L12 CrNi3 in Pm-3m, +2% uniaxial strain along [001] by DFT (PBEsol) => lowest zone-centre optic mode frequency (negative when imaginary) 209.5 cm⁻¹
tetragonal Sr<sub>3</sub>AsFBr<sub>2</sub> in P4/mmm by PET-MAD-S 1.6 (machine-learned potential) => lowest zone-centre optic mode frequency (negative when imaginary) -148.8 cm⁻¹
hexagonal Mo<sub>2</sub>Co<sub>3</sub>Cu in P-6m2 by EAM (force field) => lowest zone-centre optic mode frequency (negative when imaginary) 48.00 cm⁻¹
Hf4NbVC6 in C2/m by r2SCAN meta-GGA => lowest zone-centre optic mode frequency (negative when imaginary) 102.7 cm⁻¹